C₁₁H₁₂N₄O₇S (space group P1, No. 1) by r2SCAN+rVV10 -> average volume per atom 9.7 A^3/atom